Hf3NiPd3As4 [Pm], at 300 K by DFT (r2SCAN) => frequency below which heat is carried in 100 nm grains (50%) 49 cm-1, frequency below which heat is carried in 100 nm grains (90%) 95 cm-1
CsAuTe [Pmma], at 300 K by r2SCAN+rVV10 => frequency below which heat is carried in 100 nm grains (50%) 25 cm-1, frequency below which heat is carried in 100 nm grains (90%) 137 cm-1
ordered MgTe₀.₂₅Se₀.₇₅ [R3m], at 300 K by r2SCAN+rVV10 => frequency below which heat is carried in 100 nm grains (50%) 66 cm-1, frequency below which heat is carried in 100 nm grains (90%) 110 cm-1
Sr₂Cu(HSeO₃)₂(SeO₃)₂ [P1̄], at 300 K by DFT (r2SCAN) => frequency below which heat is carried in 100 nm grains (50%) 45 cm-1, frequency below which heat is carried in 100 nm grains (90%) 194 cm-1
langasite-type barium tantalum gallium silicate, at 300 K by DFT (r2SCAN) => frequency below which heat is carried in 100 nm grains (50%) 51 cm-1, frequency below which heat is carried in 100 nm grains (90%) 188 cm-1
RhSbSe [P2₁3], at 600 K by DFT (r2SCAN) => frequency below which heat is carried in 100 nm grains (50%) 78 cm-1, frequency below which heat is carried in 100 nm grains (90%) 168 cm-1
Ti2Ru3As2 [R3m], at 600 K by DFT (r2SCAN) => frequency below which heat is carried in 100 nm grains (50%) 107 cm-1, frequency below which heat is carried in 100 nm grains (90%) 194 cm-1
olivine Tm₂ZnS₄, at 600 K by DFT (r2SCAN) => frequency below which heat is carried in 100 nm grains (50%) 40 cm-1, frequency below which heat is carried in 100 nm grains (90%) 97 cm-1
SnNbMoO₆ [P4₂nm], at 300 K by r2SCAN+U => frequency below which heat is carried in 100 nm grains (50%) 115 cm-1, frequency below which heat is carried in 100 nm grains (90%) 243 cm-1
FrNiCoF6 [Imma], at 300 K by r2SCAN+U => frequency below which heat is carried in 100 nm grains (50%) 91 cm-1, frequency below which heat is carried in 100 nm grains (90%) 312 cm-1
mawbyite (PbFe₂(AsO₄)₂(OH)₂), at 300 K by r2SCAN+U => frequency below which heat is carried in 100 nm grains (50%) 84 cm-1
Ba₃HfZr₂O₉ [P3̄m1], at 300 K by DFT (r2SCAN) => frequency below which heat is carried in 100 nm grains (50%) 123 cm-1, frequency below which heat is carried in 100 nm grains (90%) 301 cm-1